Au4 Ba1 La3 (Pm); r²SCAN; Ba 5d PDOS at EF (states/eV/Ba atom): 0.93; La 5d PDOS at EF (states/eV/La atom): 1.33; La 4f PDOS at EF (states/eV/La atom): 0.15; Au 5d PDOS at EF (states/eV/Au atom): 0.058
Na3 O3 S1 V1 (R3c); r²SCAN; bulk modulus K: 40 GPa
hexagonal tungsten disilicide (P6222), W-site K (K_W), 1-in-9 replacement; r²SCAN; a: 4.681 angstrom; c lattice constant: 6.616 angstrom; average nearest-neighbor distance at the 10-coordinate dopant site: 2.738 angstrom; change in cell volume per atom: 4.407 %
Br6 In1 K2 Pu1 (P21/c); r2SCAN+U; net magnetization: 0.50 μB per atom
Al3 Ba1 Pt2 (Cmcm); r²SCAN; plasma frequency ωp: 3.09 eV; rms Fermi velocity ⟨v_F²⟩^(1/2): 4.56 ×10⁵ m/s; product of resistivity and mean free path: 26.0 ×10⁻¹⁶ Ω m²; ωp,min: 2.44 eV; ωp,max: 3.58 eV; figure of merit ρλ along the optimal transport axis: 18.1 ×10⁻¹⁶ Ω m²
N6 Ta1 Y5 (C2/m); r²SCAN; real part ε1 of the complex permittivity for 633 nm light: -0.08; imaginary dielectric function ε2(633 nm): 1.1
bismuth sulfide (Bi2S3) (R-3c); r²SCAN; lowest ω_opt(Γ) (< 0 if imaginary): 38.77 cm^-1
Cu2 Ge1 Hg1 S1 Te3 (Cm); r2SCAN+rVV10; abs. cross section per particle volume (small sphere in water, 400–700 nm): 9.4 μm²/μm³; abs. cross section per particle volume (small sphere in water, 700–1350 nm): 3.9 μm²/μm³
indium gallium zinc oxide (ZnInGaO4) (R3m), O self-interstitial (O_i), in the growth environment that most promotes this defect; r2SCAN with HSE06 band edges; midgap formation energy: 2.91 eV
Mo1 P2 S2 (P-3m1); r2SCAN+rVV10; formation energy from the elements: -0.57 eV/atom
CaY2Pt3 (P4/mmm); r²SCAN; bulk modulus K: 95 GPa
Ga7 Pt3 (Im-3m); r²SCAN; imaginary dielectric function ε2 (interband only) at 0.5 eV: 35; imaginary dielectric function ε2 (interband only) at 0.75 eV: 31; imaginary dielectric function ε2 (interband only) at 1 eV: 27; imaginary dielectric function ε2 (interband only) at 1.25 eV: 30; imaginary dielectric function ε2 (interband only) at 1.5 eV: 24; imaginary dielectric function ε2 (interband only) at 2 eV: 22